DFT results

CAM-B3LYP gives AgBiF₄ in I4₁/amd (+2.4% biaxial strain parallel to (001)) a wavenumber of the lowest-lying optical phonon at the Brillouin zone centre (negative if imaginary) of -55.76 cm^-1.
SevenNet-l3i5 (machine-learned potential) predicts that Cu₈NiRh in P2/m has a wavenumber of the lowest-lying optical phonon at the Brillouin zone centre (negative if imaginary) of 58.50 cm^-1.
r2SCAN gives HfTiN2O in I4mm a wavenumber of the lowest-lying optical phonon at the Brillouin zone centre (negative if imaginary) of 176.5 cm^-1, a mean high-frequency relative permittivity of 6.330 and a long-wavelength index of refraction (isotropic average) of 2.516.
SevenNet-0+D3(BJ) (machine-learned potential) gives Al2Se5 in C2/m (-2% uniaxial strain along [010]) a wavenumber of the lowest-lying optical phonon at the Brillouin zone centre (negative if imaginary) of -107.0 cm^-1.
r2SCAN+D3(BJ) gives S₂Zr in P6₃mc a wavenumber of the lowest-lying optical phonon at the Brillouin zone centre (negative if imaginary) of 23.86 cm^-1.
r2SCAN+D3(BJ) gives Pt5Se6Te4 in P3m1 (+2.25% uniaxial strain along [11-20]) a wavenumber of the lowest-lying optical phonon at the Brillouin zone centre (negative if imaginary) of 21.54 cm^-1.
PBEsol predicts that Cu₄Ge₃Sr in P4/mmm has a wavenumber of the lowest-lying optical phonon at the Brillouin zone centre (negative if imaginary) of 26.60 cm^-1.
PET-OMAD-S (machine-learned potential) predicts that Al₂AsIn₂Sb₃ in P-4m2 has a wavenumber of the lowest-lying optical phonon at the Brillouin zone centre (negative if imaginary) of 46.94 cm^-1.
HSE06 gives Ag₂Al₂Mg in C2/m a wavenumber of the lowest-lying optical phonon at the Brillouin zone centre (negative if imaginary) of 66.95 cm^-1.
PBEsol predicts that Ag₃La₂Pt₄Zn in C222 (+2% biaxial strain parallel to (100)) has a wavenumber of the lowest-lying optical phonon at the Brillouin zone centre (negative if imaginary) of 36.42 cm^-1.
r2SCAN gives Ca₃S₈SiSr₃ in R-3m a wavenumber of the lowest-lying optical phonon at the Brillouin zone centre (negative if imaginary) of 74.25 cm^-1, a mean high-frequency relative permittivity of 4.456 and a long-wavelength index of refraction (isotropic average) of 2.111.
MACE-MPA-0 (machine-learned potential) gives BiNbO₄ in I4₁/a a wavenumber of the lowest-lying optical phonon at the Brillouin zone centre (negative if imaginary) of 65.33 cm^-1.
rVV10 predicts that GeS₂Se₂Sn in Cm (in the unit cell of ZrSnS₂Se₂) has a wavenumber of the lowest-lying optical phonon at the Brillouin zone centre (negative if imaginary) of 62.48 cm^-1.
PET-OMat-S (machine-learned potential) gives Al₃In₂P₅ in I-4m2 (at p = 3 GPa) a wavenumber of the lowest-lying optical phonon at the Brillouin zone centre (negative if imaginary) of 56.23 cm^-1.
HSE06+D3(BJ) gives AsP in P-3m1 (at p = 6 GPa) a wavenumber of the lowest-lying optical phonon at the Brillouin zone centre (negative if imaginary) of 76.16 cm^-1.
r2SCAN gives BBr₂O₃RbZn₂ in R32 a wavenumber of the lowest-lying optical phonon at the Brillouin zone centre (negative if imaginary) of 31.91 cm^-1, a mean high-frequency relative permittivity of 2.545 and a long-wavelength index of refraction (isotropic average) of 1.595.
r2SCAN predicts that Tl3InP2As2 in C2 has a wavenumber of the lowest-lying optical phonon at the Brillouin zone centre (negative if imaginary) of 35.15 cm^-1.
PET-OMAD-S (machine-learned potential) predicts that AgAlZn₂ in Pmmn has a wavenumber of the lowest-lying optical phonon at the Brillouin zone centre (negative if imaginary) of 47.67 cm^-1.
PBEsol predicts that BeS₂Zn in Pmc2₁ has a wavenumber of the lowest-lying optical phonon at the Brillouin zone centre (negative if imaginary) of 76.36 cm^-1, a mean high-frequency relative permittivity of 5.739, an average lattice thermal conductivity at 300 K of 24.19 W/(m K), an average lattice thermal conductivity of the isotopically pure crystal at 300 K of 25.86 W/(m K) and a long-wavelength index of refraction (isotropic average) of 2.396.
PBEsol predicts that BaH₆NiZn in P-6m2 has a wavenumber of the lowest-lying optical phonon at the Brillouin zone centre (negative if imaginary) of 106.9 cm^-1.
PET-OMat-S (machine-learned potential) gives half-Heusler TiPtGe in F-43m (+2% uniaxial strain along [001], other dimensions held) a wavenumber of the lowest-lying optical phonon at the Brillouin zone centre (negative if imaginary) of 179.2 cm^-1.
PBEsol predicts that CoGeTi in P6₃/mmc has a wavenumber of the lowest-lying optical phonon at the Brillouin zone centre (negative if imaginary) of 62.53 cm^-1.
PBEsol gives Tl2SnZn2Te4 in C2/m a wavenumber of the lowest-lying optical phonon at the Brillouin zone centre (negative if imaginary) of 31.16 cm^-1.
PBEsol predicts that CuBiW2O8 in P1 has a wavenumber of the lowest-lying optical phonon at the Brillouin zone centre (negative if imaginary) of 23.40 cm^-1.
r2SCAN predicts that HfO₄Sn in Pmn2₁ has a wavenumber of the lowest-lying optical phonon at the Brillouin zone centre (negative if imaginary) of 89.47 cm^-1, a mean high-frequency relative permittivity of 5.409 and a long-wavelength index of refraction (isotropic average) of 2.326.
r2SCAN predicts that Ge₆Si₃Sn in Cm (+2.25% [010]/[100] shear strain) has a wavenumber of the lowest-lying optical phonon at the Brillouin zone centre (negative if imaginary) of 70.12 cm^-1.
PBEsol predicts that ZrSi2C3 in Pmm2 has a wavenumber of the lowest-lying optical phonon at the Brillouin zone centre (negative if imaginary) of 89.60 cm^-1.
PBEsol predicts that MoNb₂Si₂ in P4/mbm has a wavenumber of the lowest-lying optical phonon at the Brillouin zone centre (negative if imaginary) of 129.5 cm^-1, a ρ_ab (phonon-limited, 300 K) of 34.40 μΩ·cm, a ρ_ph(300 K) along c of 60.84 μΩ·cm, an electron-phonon coupling constant λ of 0.524 and a 300 K electron mean free path of 3.678 nm.
r2SCAN gives InAsO2 in R-3m a wavenumber of the lowest-lying optical phonon at the Brillouin zone centre (negative if imaginary) of -148.8 cm^-1.
PET-MAD-S 1.6 (machine-learned potential) gives C40 TaSi2 in P6422 a wavenumber of the lowest-lying optical phonon at the Brillouin zone centre (negative if imaginary) of 119.9 cm^-1.
PBEsol predicts that La₂SnTe in R-3m has a wavenumber of the lowest-lying optical phonon at the Brillouin zone centre (negative if imaginary) of 96.79 cm^-1.
HSEsol gives NiSi₂Y₂Zn in Pmm2 a wavenumber of the lowest-lying optical phonon at the Brillouin zone centre (negative if imaginary) of 109.8 cm^-1.